chalcopyrite N2SiZn
functional: HSE06
magnetic moment: 0.00 μB per formula unit